First-principles data

According to PBEsol+DMFT, Ni9GeSb2 (P4/mmm, No. 123) (uniaxially strained by -3% along [001]) has a linear specific heat coefficient γ of 24.64 mJ/(mol K²). According to r2SCAN+rVV10, Y6PTe5 (C2/m, No. 12) has a ΔE_hull of 0.0 meV per atom, an atomisation energy per atom of 5.18 eV per atom, a Fermi-level density of states of 0.48 per eV per atom, a Sommerfeld parameter γ from the bare DOS at EF of 13.7 mJ/(mol K²), a D_calc of 5.93 g/cm^3 and a ΔHf (incl. SOC) of -1.659 eV per atom. At the r2SCAN level, Ba2Pd4InGa3 (P-4m2) shows a ΔE_hull of 55 meV per atom, an atomisation energy per atom of 3.83 eV per atom, a Fermi-level density of states of 0.54 per eV per atom, a Sommerfeld parameter γ from the bare DOS at EF of 12.7 mJ/(mol K²) and a D_calc of 7.72 g/cm^3. At the r2SCAN level, ordered Sc0.8In0.2N (Immm, No. 71) shows a lowest Γ-point phonon frequency excluding acoustic modes (imaginary reported as negative) of 120.8 cm⁻¹, an average linear thermal expansion coefficient at 300 K of 8.034 ×10⁻⁶ K⁻¹, an average Grüneisen parameter at 300 K of 1.819, a Cp(300 K) of 39.14 J/(mol K) and a 298.15 K entropy of 34.52 J/(mol K). According to PBEsol+DMFT, CoSiN2 (P63/mmc, No. 194) (in the unit cell of CoCN2) has a linear specific heat coefficient γ of 5.344 mJ/(mol K²). At the r2SCAN level, yttrium copper germanide (Y2CuGe) (Amm2, No. 38) shows a ΔE_hull of 37 meV per atom, an atomisation energy per atom of 4.66 eV per atom, a Fermi-level density of states of 0.50 per eV per atom, a Sommerfeld parameter γ from the bare DOS at EF of 4.72 mJ/(mol K²) and a D_calc of 5.77 g/cm^3. At the r2SCAN level, ScZrAl2 (P4/mmm) shows a ΔE_hull of 39 meV per atom, an atomisation energy per atom of 4.70 eV per atom, a Fermi-level density of states of 0.73 per eV per atom, a Sommerfeld parameter γ from the bare DOS at EF of 6.88 mJ/(mol K²) and a D_calc of 4.09 g/cm^3. At the r2SCAN+rVV10 level, K3Np3SnSe8 (R-3m) shows a ΔE_hull of 25 meV per atom, an atomisation energy per atom of 4.35 eV per atom, a Fermi-level density of states of 0.31 per eV per atom, a Sommerfeld parameter γ from the bare DOS at EF of 11.1 mJ/(mol K²), a D_calc of 5.59 g/cm^3 and a ΔHf (incl. SOC) of -1.478 eV per atom. At the r2SCAN level, Ba4Au3 (R-3m) shows a ΔE_hull of 20 meV per atom, an atomisation energy per atom of 3.31 eV per atom, a Fermi-level density of states of 0.74 per eV per atom, a Sommerfeld parameter γ from the bare DOS at EF of 12.18 mJ/(mol K²), a D_calc of 7.44 g/cm^3 and a ΔHf (incl. SOC) of -0.670 eV per atom. At the r2SCAN level, Ba2Au3InAl4 (P-4m2) shows a ΔE_hull of 54 meV per atom, an atomisation energy per atom of 3.69 eV per atom, a Fermi-level density of states of 0.48 per eV per atom, a Sommerfeld parameter γ from the bare DOS at EF of 11.4 mJ/(mol K²), a D_calc of 7.73 g/cm^3 and a ΔHf (incl. SOC) of -0.604 eV per atom. According to r2SCAN, MnPt9In2 (P4/mmm) has a ΔE_hull of 7 meV per atom, an atomisation energy per atom of 5.38 eV per atom, a Fermi-level density of states of 0.85 per eV per atom, a Sommerfeld parameter γ from the bare DOS at EF of 23.9 mJ/(mol K²), a D_calc of 17.9 g/cm^3 and a ΔHf (incl. SOC) of -0.423 eV per atom. At the r2SCAN level, Y2Pt6CuB (R-3m) shows a ΔE_hull of 72 meV per atom, an atomisation energy per atom of 6.11 eV per atom, a Fermi-level density of states of 0.39 per eV per atom, a Sommerfeld parameter γ from the bare DOS at EF of 9.1 mJ/(mol K²), a D_calc of 13.58 g/cm^3 and a ΔHf (incl. SOC) of -0.843 eV per atom. At the PBEsol+DMFT level, In2Ni4Ir2BC (I4/mmm, No. 139) shows a linear specific heat coefficient γ of 13.80 mJ/(mol K²). At the r2SCAN level, Mg5CuAg6 intermetallic (Immm, No. 71) shows a ΔE_hull of 32 meV per atom, an atomisation energy per atom of 2.62 eV per atom, a Fermi-level density of states of 0.28 per eV per atom, a Sommerfeld parameter γ from the bare DOS at EF of 7.9 mJ/(mol K²) and a D_calc of 6.64 g/cm^3. According to r2SCAN, Ca2Pd5Zn5 intermetallic (Pmmm, No. 47) has a ΔE_hull of 5 meV per atom, an atomisation energy per atom of 3.29 eV per atom, a Fermi-level density of states of 0.30 per eV per atom, a Sommerfeld parameter γ from the bare DOS at EF of 8.5 mJ/(mol K²) and a D_calc of 7.50 g/cm^3. According to r2SCAN, barium copper germanide (BaCu2Ge) (P63/mmc, No. 194) has a ΔE_hull of 79 meV per atom, an atomisation energy per atom of 3.71 eV per atom, a Fermi-level density of states of 0.38 per eV per atom, a Sommerfeld parameter γ from the bare DOS at EF of 3.64 mJ/(mol K²) and a D_calc of 6.34 g/cm^3. According to r2SCAN, NaZn(CO3)(OH) (Pc, No. 7) has a lattice vibrational entropy at 50 K of 12.8 J/(mol K), a lattice vibrational entropy at 100 K of 44.0 J/(mol K), a lattice vibrational entropy at 200 K of 101.6 J/(mol K), a lattice vibrational entropy at 298 K of 147.2 J/(mol K), a lattice vibrational entropy at 600 K of 248.8 J/(mol K) and a lattice vibrational entropy at 1000 K of 336.0 J/(mol K). According to PBEsol+DMFT, a thin (101)-oriented layer of V2Fe3Al intermetallic (~11 Å thick ({310} of the parent cubic lattice)) has a linear specific heat coefficient γ of 31.884 mJ/(mol K²). At the r2SCAN level, scandium rhodium aluminum silicide (Sc3RhAl3Si2) (P-62m, No. 189) shows a ΔE_hull of 0.0 meV per atom, an atomisation energy per atom of 5.08 eV per atom, a Fermi-level density of states of 0.31 per eV per atom, a Sommerfeld parameter γ from the bare DOS at EF of 6.48 mJ/(mol K²) and a D_calc of 4.08 g/cm^3. According to PBEsol+DMFT, Zr8CrFe2Pt intermetallic (C222, No. 21) has a linear specific heat coefficient γ of 42.50 mJ/(mol K²). According to r2SCAN, HfZr5Pd6 intermetallic (C2/m, No. 12) has a ΔE_hull of 52 meV per atom, an atomisation energy per atom of 5.58 eV per atom, a Fermi-level density of states of 0.69 per eV per atom, a Sommerfeld parameter γ from the bare DOS at EF of 19.6 mJ/(mol K²), a D_calc of 9.52 g/cm^3 and a ΔHf (incl. SOC) of -0.629 eV per atom. According to PBEsol+DMFT, Y2FeC2 (C2/m) has a linear specific heat coefficient γ of 22.430 mJ/(mol K²). At the PBEsol+DMFT level, V2FeNi5 intermetallic (Cmmm, No. 65) shows a linear specific heat coefficient γ of 30.664 mJ/(mol K²). At the r2SCAN+rVV10 level, ScAgP2S6 (P-31c, No. 163) shows a constant-volume heat capacity at 50 K of 58 J/(mol K), a constant-volume heat capacity at 100 K of 119 J/(mol K), a constant-volume heat capacity at 200 K of 185 J/(mol K), a constant-volume heat capacity at 298 K of 213 J/(mol K), a constant-volume heat capacity at 600 K of 239 J/(mol K) and a constant-volume heat capacity at 1000 K of 245 J/(mol K).